Calculated properties

| Compound | Space group | System | Theory | Remark | Result |
|---|---|---|---|---|---|
| ordered AuSe$_{0.5}$S$_{0.5}$ | Cm | for T = 600 K | r2SCAN+rVV10 | - | median mean free path of heat-carrying phonons 18 nm; κ-weighted median phonon speed 1.5 km/s; median τ$_{ph}$ (heat carriers) 12 ps |
| 6H-BaTcO3 | P63/mmc | - | r2SCAN | - | calculated density 6.93 g/cm³; E$_{compound}$ − E$_{competing}$ phases -73 meV per atom; cohesive energy per atom 5.77 eV/atom |
| CaPN | P2$_{1}$/m | - | PBEsol | - | bulk elastic modulus 77 GPa |
| NaGa$_{4}$N$_{4}$H | P3m1 | temperature: 300 | Boltzmann equation in r2SCAN | - | κ$_{l}$,avg (300 K, phonon BTE, r2SCAN) 39.49 W/(m·K); r2SCAN phonon thermal conductivity κ$_{ph}$ in the direction of poorest heat conduction at room temperature 4.20 W/(m·K); κ$_{L}$,max/κ$_{L}$,min (r2SCAN, 300 K) 13.6; mean relative phonon linewidth at room temperature (r2SCAN) 0.5 %; coherence fraction κ$_{C}$/(κ$_{P}$ + κ$_{C}$) at room temperature from r2SCAN BTE calculations 0.45 % |
| CaPa2MoO8 | Cmmm | - | r2SCAN | has imaginary modes; without LO-TO splitting | highest phonon wavenumber at q = 0 (without LO–TO splitting) 717 cm-1 |
| MgRhTe | F$\bar{4}$3m | - | r2SCAN | - | ħω_p 5.15 eV; Fermi velocity v$_{F}$ (rms) 6.47 ×10⁵ m/s; product of electrical resistivity ρ and carrier mean free path λ 12.2 ×10⁻¹⁶ Ω m² |
| Gd on AlN(0001) | - | - | r2SCAN with HSE06 band edges | this method failed its lab check; 4f levels left out | Schottky barrier Φ$_{n}$ 1.24 eV; Schottky barrier Φ$_{p}$ 4.37 eV |
| ScIr$_{2}$In | P4/mmm | - | r2SCAN | - | a-axis plasma energy 3.0 eV; c-axis plasma frequency 3.9 eV |
| Ag$_{2}$In$_{2}$SeS$_{3}$ | C2 | - | r2SCAN+rVV10 | - | electron density-of-states effective mass 0.12 m_e; CB effective density of states at room temperature 1e+18 cm^-3; energy difference between the first and second conduction bands 2.14 eV; m$_{h}$ 0.68 m_e; valence-band density-of-states effective mass 0.78 m_e; N$_{V}$ (300 K) 1.7e+19 cm^-3 |
| CaSc$_{2}$ZrO$_{6}$ | R3 | - | r2SCAN + spin-orbit coupling | - | spin-splitting energy ΔE (VB) 0.00 meV; spin-splitting energy ΔE (CB) 16 meV |
| SmPt4In | F-43m, no. 216 | - | r2SCAN | - | average QTAIM charge of Sm 1.71 e; average QTAIM charge of Pt -0.60 e; average QTAIM charge of In 0.69 e |
| scheelite LuVO$_{4}$ | - | (110) biaxial strain, ε = -3.6% | PBEsol | doubtful | reciprocal of the direction-averaged inverse hole effective mass 1.685 m_e |
| V$_{2}$Ni | Fmmm | - | optB86b-vdW | - | volume per atom 12 Å³/atom |
| CeGdCl$_{3}$ | C2/m | - | r2SCAN+U | - | volume per atom 29 Å³/atom |
| K2Yb2BiP | P4mm | - | r2SCAN+rVV10 | - | in-plane (ab) electron effective mass 0.95 m_e; conduction-band effective mass along c 0.68 m_e |
| Cu$_{2}$Al$_{2}$Se$_{3}$S | C2 | Mg$_{\mathrm{Al}}$ center, under the most favorable growth conditions for the defect | r2SCAN with HSE06 band edges | - | defect formation energy ΔH$_{D}$,q (q = 0, E$_{F}$ = E$_{V}$) 1.04 eV; defect formation energy ΔH$_{D}$,q (q = -1, E$_{F}$ = E$_{V}$) 1.17 eV |
| In$_{2}$Zr$_{3}$Te$_{6}$ | C2/m | - | r2SCAN+rVV10 | - | net spin moment 0.0 μ_B/atom |
| Mo(110) on NaTaO3(010) (orthorhombic perovskite structure) | - | - | r2SCAN+rVV10 | - | interlayer distance at the interface 2.35 Å |
| K$_{2}$Ba(NO$_{2}$)$_{4}$ | C2/m | - | r2SCAN + spin-orbit coupling | - | spin-splitting energy ΔE (VB) 0.00 meV; linear-in-k valence-band spin-splitting parameter 0.00 eV Å; spin-splitting energy ΔE (CB) 0.00 meV; SOC-induced spin-splitting parameter α (conduction band) 0.00 eV Å |
| LaPO$_{4}$ | P6$_{2}$22 | for T = 600 K | r2SCAN | - | a-axis lattice thermal conductivity of a single 100 nm grain 1.6 W/(m·K); b-axis κ$_{ph}$ within one 100 nm crystallite 1.6 W/(m·K); c-axis lattice thermal conductivity of a single 100 nm grain 2.5 W/(m·K) |
| NbS$_{3}$-I | P$\bar{1}$ | - | r2SCAN+rVV10 | - | bulk elastic modulus 47 GPa |
| Ta$_{4}$Rh | I4/m | - | AM05 | - | density of states within about 0.2 eV of the Fermi energy 0.687 states/eV per atom |
| IrSbSe$_{4}$ | Pnma | - | HSE06 | - | calculated energy band gap 0.6 eV |
| SrCeBr$_{6}$ | C2/m | - | r2SCAN+rVV10 | - | formation energy relative to the convex hull 49 meV per atom; cohesive energy per atom 3.85 eV/atom; calculated density 4.05 g/cm³ |
| TlUH2F8 | P-1, no. 2 | - | HSE06 | - | calculated E$_{g}$ (direct) 4.26 eV |
| CeMn2I8 | C2/m, no. 12 | - | r2SCAN+U+rVV10 | - | volume per atom 45 Å³/atom |
| Ba$_{2}$CePoO$_{6}$ | R$\bar{3}$ | - | r2SCAN | - | zz component of the Po electric-field-gradient tensor in its principal axis system -0.35 ×10²¹ V/m²; EFG asymmetry parameter η at the Po site 0.00; zz component of the O electric-field-gradient tensor in its principal axis system 3.69 ×10²¹ V/m²; EFG asymmetry parameter η at the O site 0.38; O NQCC (absolute value) 2.29 MHz; highest zero-field quadrupole resonance frequency of the O nuclei 0.667 MHz |
| MoO$_{3}$-II | - | (001) biaxial strain, ε = +1.5% | rVV10 | - | lowest zone-centre optic mode frequency (negative when imaginary) 94.31 cm-1 |
| cubic InSb (110)/orthorhombic PbZrO$_{3}$ (100) interface | - | - | r2SCAN+rVV10 | - | interface separation energy 0.380 J/m²; shortest interatomic distance across the interface 2.18 Å; interfacial dipole 0.629 eV |
| InAlN2 | I-42d | C on N's site | r2SCAN with HSE06 band edges | - | N$_{unpaired}$ (q = +3) 2; N$_{unpaired}$ (q = +1) 2; N$_{unpaired}$ (q = 0) 1; N$_{unpaired}$ (q = -1) 0.00 |
| CaRh2P2 | P-3m1 | - | r2SCAN | - | reflectance at a wavelength of 450 nm 52 %; reflectance at a wavelength of 550 nm 46 %; reflectance at a wavelength of 633 nm 44 %; reflectance at a wavelength of 650 nm 43 % |
| Sc$_{6}$IrIn$_{5}$ | Immm | - | r2SCAN | - | average QTAIM charge of Sc 1.40 e; average QTAIM charge of Ir -2.61 e; average QTAIM charge of In -1.16 e |